Computed values

## tetragonal Si3Ge(110) [diamond structure (100)] on top of cubic PbTiO3(100)
r²SCAN+rVV10 results
work of separation: 1.66 J/m²
shortest distance across: 1.64 Å
interface dipole: 0.742 eV